Computed values

| Formula | Space group | Theory | Result |
|---|---|---|---|
| KNaRe2O8 | No. 12 | r2SCAN meta-GGA | mh* (14° from a*) 3.8 m_0; hole eff. mass (b direction) 7.2 m_0; hole band mass in a direction inclined at 14° to [001] 15 m_0 |
| La4PdO7 | No. 12 | r2SCAN meta-GGA | hole eff. mass (b direction) 0.94 m_0; hole eff. mass (c direction) 4.5 m_0 |
| Na2LiCdBr5 | No. 36 | r2SCAN+rVV10 | hole eff. mass (b direction) 0.93 m_0; effective hole mass parallel to a 2.2 m_0; hole eff. mass (c direction) 2.8 m_0 |
| AgSnTeO6 | No. 15 | r2SCAN meta-GGA | m*h (∥ [10−1]) 1.3 m_0; hole eff. mass (b direction) 1.6 m_0; mh* (28° from a*) 2.0 m_0 |
| C4H8Cl2N8Zn | No. 2 | r2SCAN+rVV10 | m*h (28° off [110]) 11 m_0; m*h (2° off [1−10]) 17 m_0 |
| C8H8ClN3O5Ru | No. 2 | r2SCAN+rVV10 | hole effective mass at 2° from the a axis 6.7 m_0; hole band mass in a direction inclined at 2° to [001] 18 m_0 |
| LiLu(CN2)2 | No. 60 | r2SCAN meta-GGA | effective hole mass parallel to a 1.1 m_0; hole eff. mass (b direction) 1.5 m_0; hole eff. mass (c direction) 1.6 m_0 |
| Tb(IO3)3 | P21/c | r2SCAN meta-GGA | hole band mass in a direction inclined at 16° to [001] 3.1 m_0; hole eff. mass (b direction) 8.2 m_0; mh* (16° from a*) 8.5 m_0 |
| NaSeO2 | No. 13 | r2SCAN+rVV10 | m*h (∥ [101]) 0.76 m_0; hole eff. mass (b direction) 9.3 m_0; m*h (3° off [10−1]) 11 m_0 |
| Rb4Cd3Cl10 | I4/mmm | r2SCAN+rVV10 | basal-plane hole effective mass 1.0 m_0 |
| Ag5VS4F2 | No. 38 | r2SCAN meta-GGA | effective hole mass parallel to a 0.67 m_0; hole eff. mass (c direction) 1.1 m_0; hole eff. mass (b direction) 1.3 m_0 |
| C8H6ClN3O2S4 | No. 2 | r2SCAN+rVV10 | hole effective mass at 2° from the a axis 8.3 m_0 |
| Ra2BiAmO6 | No. 12 | r2SCAN meta-GGA | valence-band hole effective mass at an angle of 9° to the reciprocal axis c* 0.71 m_0; hole eff. mass (b direction) 0.80 m_0; hole effective mass at 9° from the a axis 0.88 m_0 |
| (H3O)4(SO4)2·9H2O | Cm | r2SCAN+rVV10 | valence-band hole effective mass at an angle of 10° to the reciprocal axis c* 9.7 m_0; hole effective mass at 10° from the a axis 37 m_0 |
| SrTi4O8 | No. 2 | r2SCAN+U | mh* (26° from a*) 2.9 m_0; hole effective mass at 27° from the b axis 44 m_0 |
| RaCo(SO4)2 | No. 2 | r2SCAN+U | hole effective mass at 4° from the b axis 20 m_0 |
| Lu2NBr3 | No. 12 | r2SCAN+rVV10 | hole eff. mass (b direction) 1.1 m_0 |
| Ra2CoB6O12 | No. 148 | r2SCAN+U | basal-plane hole effective mass 10 m_0; hole eff. mass (c direction) 47 m_0 |